Within HSE12s, monoclinic Ta2Nb7 intermetallic (C2/m, No. 12) (-1% biaxial strain in the (100) plane) is found to have a calculated band gap Eg of 0.0 eV.
orthorhombic As2GeSe (Pmc21, No. 26) was studied in HSE06 hybrid DFT, where its calculated band gap Eg equals 0.2 eV.
Within r2SCAN meta-GGA, PdZn2 (Fm-3m) is found to have a calculated band gap Eg of 0.0 eV.
Hg4Zn2S3Se3 (P3m1) was studied in MGGAC, where its calculated band gap Eg equals 0.6 eV.
The (0 1 0) facet of monoclinic As3Ga5NP (Cm, No. 8) (5.7 Å film) was studied in WC, where its calculated band gap Eg equals 0.7 eV.
Rb2TiO3 (Cmce) was studied in r2SCAN+U, where its calculated band gap Eg equals 4.5 eV.
tetragonal Ba5Nd8Mn4O21 (barium neodymium manganese oxide) (I4/m, No. 87) was studied in HSE06 hybrid DFT (remark: 4f levels left out), where its calculated band gap Eg equals 3.1 eV.
Within HSE06 hybrid DFT, monoclinic CCo2GeLa2Sn (Cm, No. 8) is found to have a calculated band gap Eg of 0.0 eV.
tetragonal V8Pd intermetallic (I4/mmm, No. 139) (at 1.5 GPa) was studied in HISS, where its calculated band gap Eg equals 0.0 eV.
Ga4Al3As7 (C2) (C2 order with 62% unlike pairs) was studied in HSE06@PBE, where its calculated band gap Eg equals 1.8 eV.
Within GAM, orthorhombic NiPdIn2 intermetallic (Pmm2, No. 25) is found to have a calculated band gap Eg of 0.0 eV.
The (010) surface of MgPb2S3 (Immm) (11.5 Å film) was studied in HSE06 hybrid DFT, where its calculated band gap Eg equals 1.7 eV.